A Zr_In center in rhombohedral ZnInGaO4 (indium gallium zinc oxide) [R3m, #160] was studied in r²SCAN with HSE06 band edges (remark: further charges may be stable), where its (1+/0) defect level below the bottom of the conduction band equals 0.03 eV.